Calculations on wurtzite GaP [P6_3mc, no. 186] with GFN1-xTB (tight binding) yield a unit cell volume of 90.12 Å³, a number of formula units Z of 2 and a volume per atom of 22.53 Å³.
Calculations on MoS2Te2Zr [P-6m2, no. 187] with r2SCAN+rVV10 yield a volume of the conventional unit cell of 144.2 Å³, a number of atoms in the cell of 6 and a volume per atom of 24.04 Å³.
With DFT (PBEsol), we obtain for La7O12Y [Pm, no. 6] a unit cell volume of 301.5 Å³, a number of atoms in the cell of 20 and a volume per atom of 15.07 Å³.
With DFT (PBE), we obtain for ScSi4Zr3 [Imm2, no. 44] a unit cell volume (16 atoms) of 284.0 Å³ and a volume per atom of 17.75 Å³.
With r2SCAN+rVV10, we obtain for CuGeTi [Pnma, no. 62] a cell volume (Z = 4) of 170.8 Å³.
Calculations on In5O18Sc3Sn2Zn2 [P3, no. 143] with DFT (r2SCAN) yield a conventional cell volume of 360.3 Å³ and a number of formula units Z of 1.
Calculations on CsLi2O4RbSn [P-1, no. 2] with DFT (r2SCAN) yield a volume of the conventional unit cell (Z = 2) of 307.4 Å³.
Calculations on CMgN2 [R-3m, no. 166] with DFT (r2SCAN) yield a cell volume (hexagonal axes, Z = 3) of 129.7 Å³ and a volume per atom of 10.80 Å³.